compound  space group  theory  result
TaNb2Pd  Cmmm  DFT (r2SCAN)  V_zz(Ta) -5.63 ×10²¹ V/m²; EFG asymmetry parameter η at the Ta site 0.79; magnitude of the Ta quadrupole coupling constant 431 MHz; highest Ta NQR frequency 86.3 MHz; V_zz(Nb) 4.29 ×10²¹ V/m²; EFG asymmetry parameter η at the Nb site 0.09
RuNiHf₂Sb₂  I4̄2d  DFT (r2SCAN)  V_zz(Sb) -6.92 ×10²¹ V/m²; EFG asymmetry parameter η at the Sb site 0.99; magnitude of the Sb quadrupole coupling constant 90.9 MHz; highest Sb NQR frequency 24.1 MHz
Na3Sr3Bi2Sb  P-62m  r2SCAN+rVV10  V_zz(Sb) -7.29 ×10²¹ V/m²; EFG asymmetry parameter η at the Sb site 0.00; magnitude of the Sb quadrupole coupling constant 95.7 MHz; highest Sb NQR frequency 28.7 MHz
Zn₃Ru₂La₄  C2/m  DFT (r2SCAN)  V_zz(Ru) 16.7 ×10²¹ V/m²; EFG asymmetry parameter η at the Ru site 0.58; magnitude of the Ru quadrupole coupling constant 185 MHz; highest Ru NQR frequency 52.6 MHz
In₂Bi₅O₁₂  C2/m  DFT (r2SCAN)  V_zz(In) 4.28 ×10²¹ V/m²; EFG asymmetry parameter η at the In site 0.01; magnitude of the In quadrupole coupling constant 79.9 MHz; highest In NQR frequency 13.3 MHz
Ag2AuGa8  C2/m  DFT (r2SCAN)  V_zz(Ag) 2.22 ×10²¹ V/m²
NiRuRhPt  I-4m2  DFT (r2SCAN)  V_zz(Rh) 1.65 ×10²¹ V/m²; EFG asymmetry parameter η at the Rh site 0.05
BaAgVS4  P21/m  r2SCAN+rVV10  V_zz(Ag) -8.91 ×10²¹ V/m²; EFG asymmetry parameter η at the Ag site 0.54; V_zz(Ba) -5.62 ×10²¹ V/m²; EFG asymmetry parameter η at the Ba site 0.18; magnitude of the Ba quadrupole coupling constant 32.1 MHz; highest Ba NQR frequency 16.1 MHz